[r2SCAN+U] V₂HfO₆ (Cm): splitting between the top valence band and the next same-spin band = 0.34 eV
[r2SCAN+U+rVV10] NiAgCsCl₆ (P312): splitting between the top valence band and the next same-spin band = 0.00 eV
[r2SCAN+rVV10] ReCs₂Cl₄F₂ (C2/m): splitting between the top valence band and the next same-spin band = 0.04 eV
[DFT (r2SCAN)] PuScK₂O₆ (Fm3̄m): splitting between the top valence band and the next same-spin band = 0.00 eV
[r2SCAN+U] maricite-type VMnAgO₄: splitting between the top valence band and the next same-spin band = 0.00 eV
[r2SCAN+rVV10] K2Rh2USe6 (C2/m): splitting between the top valence band and the next same-spin band = 0.01 eV
[DFT (r2SCAN)] HgKCsF₆ (P3m1): splitting between the top valence band and the next same-spin band = 0.05 eV
[DFT (r2SCAN)] Rh₃CaO₆ (P2₁/m): splitting between the top valence band and the next same-spin band = 0.05 eV
[r2SCAN+U] AgCoF4 (P21/c): splitting between the top valence band and the next same-spin band = 0.14 eV
[DFT (r2SCAN)] Pu₂BaRb₃O₉ (Cm): splitting between the top valence band and the next same-spin band = 0.80 eV
[r2SCAN+U] Mn₃Sr₂O₈ (C2/m): splitting between the top valence band and the next same-spin band = 0.18 eV
[r2SCAN+U] Ni₄ZnMgO₈ (C2/m): splitting between the top valence band and the next same-spin band = 0.14 eV
[r2SCAN+U] RbFeS₂O₈ (C2/m): splitting between the top valence band and the next same-spin band = 0.07 eV
[r2SCAN+U] CrMnCoO₄ (P4₁22): splitting between the top valence band and the next same-spin band = 0.01 eV
[DFT (r2SCAN)] NpCa₂O₅ (C2/c): splitting between the top valence band and the next same-spin band = 0.00 eV, separation of the valence-band edges of the two spin channels = 0.59 eV
[DFT (r2SCAN)] Ba6SnGe2 (Immm): splitting between the top valence band and the next same-spin band = 0.09 eV